rhombohedral ordered MgTe₀.₂₅Se₀.₇₅ (R3m), selenium-on-tellurium antisite (Se_Te), in the growth that favours it most; r2SCAN+rVV10 with HSE06 band edges; formation energy for EF in the middle of the band gap: -0.09 eV
orthorhombic RuSeS (Pmn2₁); r2SCAN; energy above hull (E_hull): 44 meV per atom; E_coh per atom: 4.50 eV/atom; mass per unit volume: 6.96 g cm⁻³
cubic Fr₂PtH₆ (Fm-3m); r2SCAN; ΔE(VB1–VB2): 0.00 eV
Cs3Ti2O2Br7 (Cmcm); r2SCAN; computed electronic band gap: 2.37 eV
monoclinic Ag₂NiMnO₄ (P2/m); r2SCAN+U; rigidity modulus: 44 GPa; modulus of elasticity: 121 GPa
orthorhombic TaMn₂B₄ (Immm), (112) facet, top layer B, then MnB; r2SCAN; work function φ: 4.65 eV
rhombohedral Sb₂Se₃ (R-3c); r2SCAN+rVV10; conduction-band density-of-states effective mass: 0.90 m0; effective density of states in the conduction band at room temperature: 2.1e+19 cm^-3; spacing of the two lowest CBs: 0.42 eV; hole effective mass mp*: 0.15 m0; DOS effective mass m*_DOS (holes): 0.25 m0; Nv at room temperature: 3.2e+18 cm^-3
monoclinic CaMg₂SnCl₈ (P2/m); r2SCAN+rVV10; electron effective mass me* at 11° from c: 1.2 m0; CB effective mass me* at 11° from the a* direction: 1.8 m0; electron mass parallel to the b-axis: 30 m0
tetragonal BaLaCu₂O₅ (P4/mmm); r2SCAN; mean Bader charge on barium atoms: 1.59 e; mean Bader charge on lanthanum atoms: 2.12 e; mean Bader charge on copper atoms: 1.20 e; mean Bader charge on oxygen atoms: -1.22 e
trigonal NiCu₃Ag₂ (P-3m1), +2% uniaxial strain along [0001], other dimensions held; PBEsol; min. optical phonon freq. at Γ (imag. as negative): 45.63 cm⁻¹
rhombohedral Ni₂GaAl₄ (R-3m); r2SCAN; formation enthalpy: -0.36 eV/atom
monoclinic Ir₂Co₈NiRh (C2); PBEsol+DMFT; maximum long-time d-shell magnetic moment in the paramagnetic phase: 0.767 μB; largest instantaneous d-electron local moment: 1.634 μB; quasiparticle mass enhancement: 1.950
monoclinic C₂H₉N₄O₄P (Cc), at 3 GPa; HSE06+BSE; EB of the lowest-lying direct exciton: 2.423 eV; energy of the first bright exciton: 5.061 eV; n at 589 nm including e–h interaction: 1.780
Ag5Se3 (C2/m); HSE06; computed electronic band gap: 0.00 eV
SrAgAlSn2 (I-4m2); r2SCAN; intraband plasma frequency: 3.36 eV; square root of the mean-square Fermi velocity: 6.13 ×10⁵ m/s; electrical resistivity times electron MFP: 28.5 ×10⁻¹⁶ Ω m²; minimum plasma frequency: 2.75 eV; plasma frequency along the direction where it is highest: 3.63 eV; product of resistivity and electron mean free path along the most favourable axis: 25.1 ×10⁻¹⁶ Ω m²
rhombohedral ScHfN₂ (R-3m); PBEsol; Debye temperature from elastic constants: 654.6 K
PbCrSbO6 (P-31c); r2SCAN+U; electric field gradient Vzz at Pb: -2.33 ×10²¹ V/m²; Pb-site field-gradient asymmetry parameter: 0.01; electric field gradient Vzz at Cr: 0.25 ×10²¹ V/m²; Cr-site field-gradient asymmetry parameter: 0.24; Cr quadrupolar coupling constant CQ (absolute value): 0.901 MHz; highest nuclear quadrupole resonance frequency of chromium: 0.455 MHz
MoZr/a-ZrO₂; r2SCAN (remark: a learned potential made the glass; this method failed a lab check: effective work function on HfO₂); eWF: 3.798 eV
rhombohedral Ta₁₄AuS₂ (R-3); r2SCAN; avg. Im ε_inter for λ from 800 to 2500 nm: 48
diamond cubic Si, substitutional chromium atom (Cr_Si); r2SCAN, against HSE06's band edges; acceptor charge transition level referenced to the VBM: 1.00 eV; deepest defect level measured from the nearest band edge: 0.15 eV
rhombohedral CaSn(BO₃)₂ (R-3), (01-12) facet; r2SCAN; E_surf: 0.94 J/m^2
monoclinic Ni₂Cu₂AuZn₂ (C2/m); r2SCAN; avg. Im ε_inter for λ from 800 to 2500 nm: 24
hexagonal CaF₂ (P-62m); r2SCAN; static dielectric constant κ: 12.0 [observed: CaF2 (fluorite, Fm-3m): static permittivity 6.8]
monoclinic Sr₂YFe₂GaO₇ (Cc); r2SCAN+U; largest sphere-integrated spin magnetic moment: 3.28 μB; stabilization energy of the best altermagnetic state over the best competing magnetic state: -1.1 meV per magnetic atom